1. Ti2Rh2Co3Ni (space group Fmmm, no. 69): r²SCAN a 7.217 Å, cell parameter along the b axis 7.315 Å, lattice constant c 7.363 Å, mass density 9.177 g/cm3, mean nearest-neighbour (NN) spacing 2.569 Å, min. Co–1NN distance 2.569 Å
2. Pd5Al (space group Pmmn): PBEsol density of states N(E) averaged over approximately EF ± 0.4 eV 0.852 states/eV per atom, polycrystalline shear modulus in the Voigt-Reuss-Hill approximation 51.22 GPa, E_Hill 141.4 GPa, isotropic Poisson ratio (VRH) 0.380, polycrystalline longitudinal sound velocity 4.956 km s⁻¹, aggregate shear-wave velocity VS 2.179 km s⁻¹
3. Ag3AsS4(010) (Pmn21) deposited on Cs2HgO2(101) (I4/mmm): r2SCAN+rVV10 with HSE06 band edges VBO (Ag3AsS4 − Cs2HgO2) -0.923 eV, CBO (Ag3AsS4 − Cs2HgO2) -2.74 eV
4. VF2 (space group Pbca, no. 61): r²SCAN ΔEf -3.0 eV atom⁻¹
5. SrGeSe2 (space group Pmc21, no. 26), at 600 K: r2SCAN+rVV10 percentage ratio of third-order to harmonic forces under classical thermal sampling 29, percentage contribution of four-phonon processes to the scattering of heat-carrying phonons 13, percentage of κ_lat carried by phonon coherences 16
6. tetragonal Fe2B (space group I4/mcm, no. 140), dilute carbon-on-boron substitution (C_B): r²SCAN dissolution energy at saturation 1.16 eV, solute-induced volume change -1.2 Å³ per solute atom, magnetic moment m of the solute -0.2 μB
7. perovskite GdScO3: r²SCAN MFP below which phonons contribute 50% of κ_lat at 300 K (r²SCAN, BTE) 57.0 nm, four-phonon scattering fraction for heat-carrying modes at 300 K from the Boltzmann transport equation with r2SCAN 14.5 %
8. BaCu2Sb2 (space group I4/mmm): r²SCAN Cu quadrupolar coupling constant CQ (absolute value) 3.39 MHz, highest nuclear quadrupole resonance frequency of copper 1.70 MHz, electric field gradient Vzz at Sb 27.1 ×10²¹ V/m², electric field gradient asymmetry η at the antimony nucleus 0.00, Sb quadrupolar coupling constant CQ (absolute value) 356 MHz, highest nuclear quadrupole resonance frequency of antimony 107 MHz